Computed values

1. Hf$_{3}$Ru$_{3}$GeAs$_{2}$ (space group #189): PBEsol unit cell volume 142.5 Å³, number of formula units Z 1, volume per atom 15.83 Å³
2. In$_{2}$GaP$_{3}$ (space group #115): PET-OMAD-S+D3(BJ) (machine-learned potential) unit cell volume (Z = 2) 274.8 Å³
3. YAuSSe (space group #35): HSE06 cell volume V (Z = 4) 365.1 Å³, volume per atom 22.82 Å³
4. orthorhombic perovskite SrPbO$_{3}$: r2SCAN+rVV10 conventional cell volume (20 atoms) 293.0 Å³
5. Mo$_{5}$N$_{4}$ (space group #156): r2SCAN unit cell volume (Z = 8) 770.4 Å³, volume per atom 10.70 Å³
6. MgSnHg$_{2}$S$_{4}$ (space group #121): HSE06 cell volume (Z = 2) 429.5 Å³
7. Gd$_{3}$Nb$_{4}$O$_{3}$ (space group #11): r2SCAN unit cell volume (Z = 8) 1277 Å³, volume per atom 15.96 Å³
8. HfVSi$_{4}$C$_{6}$ (space group #8): PBEsol unit cell volume (24 atoms) 273.1 Å³, volume per atom 11.38 Å³
9. WPb$_{2}$ (space group #180): r2SCAN unit cell volume 199.5 Å³, number of atoms in the cell 9
10. Ga$_{3}$AlN$_{2}$As$_{2}$ (space group #156): MACE-MPA-0 (machine-learned potential) unit cell volume 133.4 Å³, number of formula units Z 1
11. Bi$_{2}$S$_{3}$ (space group #166): LDA volume of the conventional unit cell (hexagonal axes, Z = 3) 366.2 Å³
12. CaZnO$_{2}$ (space group #141): PBEsol cell volume V 186.7 Å³, number of formula units Z 4
13. zinc-blende GaSb (space group F-43m): LDA unit cell volume 222.2 Å³, number of atoms in the cell 8
14. HfSiO$_{4}$ (space group #115): SevenNet-l3i5+D3(BJ) (machine-learned potential) unit cell volume (6 atoms) 60.42 Å³
15. pyrochlore-type Sc$_{2}$Si$_{2}$O$_{7}$: PET-OMAD-S+D3(BJ) (machine-learned potential) unit-cell volume (Z = 8) 788.4 Å³
16. RbAgSeTe$_{2}$ (space group #15): PBEsol unit-cell volume (20 atoms) 632.4 Å³